DFT results

Formula; Space group; Method; m_n* parallel to the (001) plane [m0]; Electron effective mass along c [m0]
CeHo₃Na₄S₈; #166; DFT-r2SCAN; 0.62; 0.85